{"compound": "VIrSrO6", "space_group": "C2", "method": "r²SCAN", "Curie-Weiss temperature θ_CW [K]": -54}
{"compound": "CuHfSc", "space_group": "P4/nmm", "method": "r²SCAN", "Curie-Weiss temperature θ_CW [K]": 425}
{"compound": "Mn3O4F2", "space_group": "P1", "method": "r2SCAN+U", "Curie-Weiss temperature θ_CW [K]": 64}
{"compound": "Cu2Cs3O4", "space_group": "Cmcm", "method": "r²SCAN", "Curie-Weiss temperature θ_CW [K]": -7.8}